{"formula": "V5Te8", "sg": "C2/m", "xc": "r²SCAN+rVV10", "elastic stiffness constant C46 [GPa]": -7.4}
{"formula": "Ba₂Zn₄SnSi₃", "sg": "P4mm", "xc": "r²SCAN", "elastic stiffness constant C11 [GPa]": 107, "elastic stiffness constant C12 [GPa]": 33.3, "elastic stiffness constant C13 [GPa]": 40.1, "elastic stiffness constant C33 [GPa]": 107, "elastic stiffness constant C44 [GPa]": 46.6, "elastic stiffness constant C66 [GPa]": 43.9}
{"formula": "Y₂FeRhGa₄", "sg": "Amm2", "xc": "r²SCAN", "elastic stiffness constant C44 [GPa]": 32.0, "elastic stiffness constant C55 [GPa]": 59.4, "elastic stiffness constant C66 [GPa]": 77.2}
{"formula": "SrYIn", "sg": "Pnma", "xc": "r²SCAN", "elastic stiffness constant C44 [GPa]": 29.2, "elastic stiffness constant C55 [GPa]": 20.2, "elastic stiffness constant C66 [GPa]": 28.6}
{"formula": "BaYbCdSb₂", "sg": "Cmc2₁", "xc": "r²SCAN+rVV10", "elastic stiffness constant C44 [GPa]": 17.4, "elastic stiffness constant C55 [GPa]": 26.9, "elastic stiffness constant C66 [GPa]": 39.0}
{"formula": "Mg₂ScHf₃N₆", "sg": "C2/m", "xc": "r²SCAN", "elastic stiffness constant C46 [GPa]": 22.7}
{"formula": "Ba₃SrZn₈", "sg": "P3m1", "xc": "r²SCAN", "elastic stiffness constant C11 [GPa]": 50.9, "elastic stiffness constant C12 [GPa]": 18.3, "elastic stiffness constant C13 [GPa]": 20.5, "elastic stiffness constant C33 [GPa]": 95.9, "elastic stiffness constant C44 [GPa]": 16.8, "elastic stiffness constant C14 [GPa]": 0.4}
{"formula": "MnC₁₀O₂N₈H₈", "sg": "P1̄", "xc": "r²SCAN+rVV10", "elastic stiffness constant C11 [GPa]": 20.1, "elastic stiffness constant C12 [GPa]": 9.4, "elastic stiffness constant C13 [GPa]": 16.8, "elastic stiffness constant C22 [GPa]": 21.4, "elastic stiffness constant C23 [GPa]": 20.2, "elastic stiffness constant C33 [GPa]": 88.2}
{"formula": "Y₆CS₅", "sg": "C2/m", "xc": "r²SCAN", "elastic stiffness constant C46 [GPa]": 24.0}
{"formula": "Ba₄Cu₃Zn", "sg": "Pmm2", "xc": "r²SCAN", "elastic stiffness constant C11 [GPa]": 43.3, "elastic stiffness constant C12 [GPa]": 6.0, "elastic stiffness constant C13 [GPa]": 7.4, "elastic stiffness constant C22 [GPa]": 32.7, "elastic stiffness constant C23 [GPa]": 11.1, "elastic stiffness constant C33 [GPa]": 9.5}
{"formula": "LiEu2Ge3", "sg": "Pnnm", "xc": "r²SCAN", "elastic stiffness constant C44 [GPa]": 26.8, "elastic stiffness constant C55 [GPa]": 49.8, "elastic stiffness constant C66 [GPa]": 24.7}
{"formula": "K₃MoO₃(PO₄)", "sg": "C2/m", "xc": "r²SCAN", "elastic stiffness constant C46 [GPa]": 6.8}
{"formula": "ZnMnCr₂O₆", "sg": "R3", "xc": "r²SCAN+U", "elastic stiffness constant C15 [GPa]": -7.0}
{"formula": "SrYPt₂", "sg": "P4/mmm", "xc": "r²SCAN", "elastic stiffness constant C11 [GPa]": 130, "elastic stiffness constant C12 [GPa]": 54.7, "elastic stiffness constant C13 [GPa]": 49.6, "elastic stiffness constant C33 [GPa]": 139, "elastic stiffness constant C44 [GPa]": 27.5, "elastic stiffness constant C66 [GPa]": 34.7}
{"formula": "Sr₄GeN₄", "sg": "C2/c", "xc": "r²SCAN", "elastic stiffness constant C44 [GPa]": 40.0, "elastic stiffness constant C55 [GPa]": 44.2, "elastic stiffness constant C66 [GPa]": -0.1, "elastic stiffness constant C15 [GPa]": -15.8, "elastic stiffness constant C25 [GPa]": 2.1, "elastic stiffness constant C35 [GPa]": 16.8}
{"formula": "NbCoAs", "sg": "Pnma", "xc": "r²SCAN", "elastic stiffness constant C44 [GPa]": 108, "elastic stiffness constant C55 [GPa]": 98.1, "elastic stiffness constant C66 [GPa]": 122}
{"formula": "CaAu₂Ga₂", "sg": "P4/nmm", "xc": "r²SCAN", "elastic stiffness constant C11 [GPa]": 116, "elastic stiffness constant C12 [GPa]": 53.5, "elastic stiffness constant C13 [GPa]": 77.7, "elastic stiffness constant C33 [GPa]": 128, "elastic stiffness constant C44 [GPa]": 25.4, "elastic stiffness constant C66 [GPa]": 18.0}
{"formula": "Ag₂ZnBi", "sg": "P4/mmm", "xc": "r²SCAN", "elastic stiffness constant C11 [GPa]": 99.0, "elastic stiffness constant C12 [GPa]": 63.5, "elastic stiffness constant C13 [GPa]": 67.6, "elastic stiffness constant C33 [GPa]": 84.8, "elastic stiffness constant C44 [GPa]": 16.9, "elastic stiffness constant C66 [GPa]": 25.7}
{"formula": "Zr₅Fe₄Ru", "sg": "P4/mmm", "xc": "r²SCAN", "elastic stiffness constant C11 [GPa]": 283, "elastic stiffness constant C12 [GPa]": 74.1, "elastic stiffness constant C13 [GPa]": 68.0, "elastic stiffness constant C33 [GPa]": 275, "elastic stiffness constant C44 [GPa]": 41.3, "elastic stiffness constant C66 [GPa]": 54.1}
{"formula": "B2 MgTl", "sg": "Pm3̄m", "xc": "r²SCAN", "elastic stiffness constant C11 [GPa]": 45.3, "elastic stiffness constant C12 [GPa]": 38.4, "elastic stiffness constant C44 [GPa]": 6.5}
{"formula": "As3Se4", "sg": "C2/m", "xc": "r²SCAN+rVV10", "remark": "elastically unstable", "elastic stiffness constant C44 [GPa]": 10.4, "elastic stiffness constant C55 [GPa]": 25.6, "elastic stiffness constant C66 [GPa]": -17.2, "elastic stiffness constant C15 [GPa]": -11.9, "elastic stiffness constant C25 [GPa]": 13.8, "elastic stiffness constant C35 [GPa]": -2.4}
{"formula": "V₃W₃Mo", "sg": "P1̄", "xc": "r²SCAN", "elastic stiffness constant C24 [GPa]": 9.8, "elastic stiffness constant C25 [GPa]": 20.1, "elastic stiffness constant C26 [GPa]": 4.0, "elastic stiffness constant C34 [GPa]": -9.4, "elastic stiffness constant C35 [GPa]": 6.3, "elastic stiffness constant C36 [GPa]": -2.5}
{"formula": "HfGa", "sg": "Cmcm", "xc": "r²SCAN", "elastic stiffness constant C44 [GPa]": 63.7, "elastic stiffness constant C55 [GPa]": 146, "elastic stiffness constant C66 [GPa]": 75.0}
{"formula": "Ta₃Nb₈", "sg": "C2/m", "xc": "r²SCAN", "elastic stiffness constant C46 [GPa]": -11.9}